Computed values

## NaC2O3N2H3 [P2_1/m, no. 11]
DFT-r2SCAN results
field gradient Vzz (Na): -0.48 ×10²¹ V/m²
field gradient's asymmetry (Na): 0.50
quadrupole coupling size (Na): 1.21 MHz
highest NQR line (Na): 0.627 MHz